compound & space group & method & states at the Fermi level per eV per atom of its element (Sc 3d) & states at the Fermi level per eV per atom of its element (Rh 4d) & states at the Fermi level per eV per atom of its element (Pd 4d) \\
\hline
Sc$_{2}$RhPd$_{5}$ & #55 & DFT (r2SCAN) & 0.40 & 1.65 & 0.57 \\